## Au1 Bi2 (Fm3̄m, cubic)
r²SCAN+rVV10 results
interband imaginary permittivity ε″ at 3 eV: 9.0
interband imaginary permittivity ε″ at 5 eV: 6.1

## Ir1 Nb3 Ru2 (Cmmm, orthorhombic)
r2SCAN results
interband imaginary permittivity ε″ at 3 eV: 29
interband imaginary permittivity ε″ at 5 eV: 16

## Au1 Ge2 In3 Y3 (P6̄2m, hexagonal)
r2SCAN results
interband imaginary permittivity ε″ at 0.5 eV: 58
interband imaginary permittivity ε″ at 0.75 eV: 40
interband imaginary permittivity ε″ at 1 eV: 30
interband imaginary permittivity ε″ at 1.25 eV: 31
interband imaginary permittivity ε″ at 1.5 eV: 27
interband imaginary permittivity ε″ at 2 eV: 22

## Ag1 Pd1 Pt1 Sn1 (F4̄3m, cubic)
r2SCAN results
interband imaginary permittivity ε″ at 0.5 eV: 68
interband imaginary permittivity ε″ at 0.75 eV: 16
interband imaginary permittivity ε″ at 1 eV: 5.9
interband imaginary permittivity ε″ at 1.25 eV: 3.1
interband imaginary permittivity ε″ at 1.5 eV: 2.7
interband imaginary permittivity ε″ at 2 eV: 6.4

## ordered BaIn₀.₅Ga₀.₅ (Amm2, orthorhombic)
r2SCAN results
interband imaginary permittivity ε″ at 0.5 eV: 37
interband imaginary permittivity ε″ at 0.75 eV: 34
interband imaginary permittivity ε″ at 1 eV: 19
interband imaginary permittivity ε″ at 1.25 eV: 17
interband imaginary permittivity ε″ at 1.5 eV: 21
interband imaginary permittivity ε″ at 2 eV: 13

## La1 S2 Y1 (R3̄m, rhombohedral)
r2SCAN results
interband imaginary permittivity ε″ at 0.5 eV: 34
interband imaginary permittivity ε″ at 0.75 eV: 8.7
interband imaginary permittivity ε″ at 1 eV: 3.7
interband imaginary permittivity ε″ at 1.25 eV: 2.2
interband imaginary permittivity ε″ at 1.5 eV: 1.7
interband imaginary permittivity ε″ at 2 eV: 2.0

## Sr2Ag3Zn (Fmmm)
r2SCAN results
interband imaginary permittivity ε″ at 0.5 eV: 46
interband imaginary permittivity ε″ at 0.75 eV: 17
interband imaginary permittivity ε″ at 1 eV: 9.8
interband imaginary permittivity ε″ at 1.25 eV: 16
interband imaginary permittivity ε″ at 1.5 eV: 19
interband imaginary permittivity ε″ at 2 eV: 11

## Ga1 Mg3 Zn2 (Cmmm, orthorhombic)
r2SCAN results
interband imaginary permittivity ε″ at 0.5 eV: 143
interband imaginary permittivity ε″ at 0.75 eV: 61
interband imaginary permittivity ε″ at 1 eV: 50
interband imaginary permittivity ε″ at 1.25 eV: 24
interband imaginary permittivity ε″ at 1.5 eV: 14
interband imaginary permittivity ε″ at 2 eV: 8.5